First-principles data

At the r²SCAN+U level, CsFeF3 (cesium iron fluoride) (C2/c, no. 15) shows a bulk over shear modulus of 2.58, a longitudinal sound speed of 4.16 km/s, a transverse sound speed of 2.10 km/s, a mean sound speed of 2.36 km/s, a Debye temperature of 276 K and a minimum lattice thermal conductivity of 0.72 W/(m K).

According to r2SCAN meta-GGA, Mn2Ni9Ge (manganese nickel germanide) (P4/mmm, no. 123) (remark: metallic, and in good metals electrons carry most of the heat) has a bulk over shear modulus of 2.02, a longitudinal sound speed of 6.02 km/s, a transverse sound speed of 3.29 km/s, a mean sound speed of 3.67 km/s, a Debye temperature of 489 K and a minimum lattice thermal conductivity of 1.4 W/(m K).

At the r2SCAN meta-GGA level, CaFe2B6 (Immm) (remark: metallic, and in good metals electrons carry most of the heat) shows a bulk over shear modulus of 1.25, a longitudinal sound speed of 9.68 km/s, a transverse sound speed of 6.03 km/s, a mean sound speed of 6.64 km/s, a Debye temperature of 954 K and a minimum lattice thermal conductivity of 2.8 W/(m K).

According to r²SCAN+rVV10, C16H15AgN4O3S (P-1) has a bulk over shear modulus of 2.61, a longitudinal sound speed of 3.14 km/s, a transverse sound speed of 1.58 km/s, a mean sound speed of 1.77 km/s, a Debye temperature of 241 K and a minimum lattice thermal conductivity of 0.73 W/(m K).